Computed values

cubic ordered Cu₃Ta₀.₅Nb₀.₅Te₄ (100) surface (space group F-43m, cubic) | r²SCAN (remark: may be polar) | surface formation energy 0.49 J/m2
monoclinic Cr₂PdAu₆ (space group C2/m, monoclinic) | r²SCAN | maximum spin moment within an atomic sphere 3.72 μ_B
tetragonal MgScNi (space group I4mm, tetragonal) | PET-OMat-S (machine-learned potential) | V/N 17.9 Å^3/atom
Mg2TaN3 (space group C2/m), Al on Mg's site, site 2d at 0 0.5 0.5 | r2SCAN with HSE06 band edges | (+1/0) level relative to the valence band maximum 2.13 eV | (+1/0) level's depth below the conduction band minimum 0.00 eV